DFT results

Within rev-vdW-DF2, ZrHI3 in Ima2, #46 is found to have a volume of the unit cell of 664.2 Å³, a number of atoms in the cell of 20 and a volume per atom of 33.21 Å³.